Calculated properties

We ran r²SCAN+rVV10 on ScTe₂Tl in R-3m, rhombohedral and found that its pressure coefficient of the band gap dE_g/dP is -128 meV/GPa, its calculated band gap volume deformation potential is 4.99 eV, its calculated dE_g^dir/d ln V is 3.48 eV and its bulk modulus (K) is 39.0 GPa.